First-principles data

RaSbO2Br (Cmcm) was studied in r2SCAN, where its mean electron effective mass equals 0.80 electron masses. CsCuCdTe2 (cesium copper cadmium telluride) (#67) was studied in TPSS (remark: doubtful: it includes the strain energy of another functional's geometry), where its formation energy equals -0.49 eV per atom. I-42d CuGaSe2(110) on F-43m CuCl(110) was studied in r2SCAN+rVV10 (remark: this method missed its lab check), where its valence offset (film less substrate) equals -0.05 eV and its conduction offset (film less substrate) equals -0.37 eV. The S-Hf pair (S_O–Hf_Ga) in monoclinic gallium(III) oxide was studied in HSE06, where its metastable transition level above valence band (+4/+3) equals 0.32 eV, its metastable transition level below conduction band (+4/+3) equals 3.86 eV, its metastable transition level above valence band (+3/+2) equals 1.84 eV, its metastable transition level below conduction band (+3/+2) equals 2.34 eV, its metastable transition level above valence band (+2/+1) equals 0.75 eV and its metastable transition level below conduction band (+2/+1) equals 3.44 eV. Mg2VO3 (magnesium vanadium oxide) (#12) was studied in r2SCAN+U (remark: without scattering by spins), where its lattice thermal conductivity along a at 300 K by the Boltzmann equation in r2SCAN+U equals 26.55 W/(m K), its lattice thermal conductivity along b at 300 K by the Boltzmann equation in r2SCAN+U equals 21.82 W/(m K), its lattice thermal conductivity along c at 300 K by the Boltzmann equation in r2SCAN+U equals 26.42 W/(m K), its lattice thermal conductivity in its best direction at 300 K by the Boltzmann equation in r2SCAN+U equals 27.26 W/(m K) and its mean lattice thermal conductivity with one isotope of each element at 300 K by the Boltzmann equation in r2SCAN+U equals 25.69 W/(m K). Within r2SCAN, intermetallic Ti5Fe4Ir (#123) is found to have a unscreened plasma energy of free electrons of 4.25 eV, a least unscreened plasma energy over polarisations of 3.97 eV, a lowest plasmon of 14.90 eV, a sunlight absorbed by an opaque piece of 44 %, a daylight through a 10 nm film of 23 % and a width of hyperbolic range of 0.00 eV. RbScS2 (rubidium scandium sulfide) (#166) was studied in r2SCAN, where its elastic constant (C11) equals 98.7 GPa, its elastic constant (C12) equals 28.3 GPa, its elastic constant (C13) equals 28.1 GPa, its elastic constant (C33) equals 104 GPa, its elastic constant (C44) equals 32.1 GPa and its elastic constant (C14) equals 10.8 GPa. The (0 1 0) facet of RaPrCuS3 (radium praseodymium copper sulfide) (#63) was studied in r2SCAN+rVV10, where its surface energy equals 0.88 J/m².